Computed values

- Am<sub>3</sub>CmZr<sub>4</sub>O<sub>14</sub> (R-3m): DFT-r2SCAN net moment 11 μB per formula unit, magnetisation 0.42 T
- Tl<sub>2</sub>CmP<sub>2</sub>S<sub>7</sub> (C2/m): r2SCAN+rVV10 net moment 0.00 μB per formula unit
- Sr2Pb2Cu3CmO8 (P2/m): DFT-r2SCAN net moment 0.00 μB per formula unit